- BaLaP2Pd2 (P-3m1, No. 164), -2.4% biaxial strain in the (0001) plane: DFT-PBEsol volume 21.3 Å^3/atom
- Ba2O8P2Pd (C2/m, No. 12), electron carriers: HSE06 + SOC S at carrier concentration 1e+18 cm⁻³ and T = 600 K -749 μV/K, S at carrier concentration 1e+19 cm⁻³ and T = 600 K -551 μV/K, S at carrier concentration 1e+20 cm⁻³ and T = 600 K -352 μV/K, S at carrier concentration 1e+21 cm⁻³ and T = 600 K -143 μV/K
- HfTa5 (Cmmm): DFT-r2SCAN DOS at EF with SOC 1.50 per eV per atom, cohesive energy with SOC 7.19 eV/atom
- CaInPd (Pnma, No. 62): isotropic Eliashberg theory in r2SCAN isotropic Eliashberg Tc (r2SCAN, SOC-corrected where applicable) 0.0 K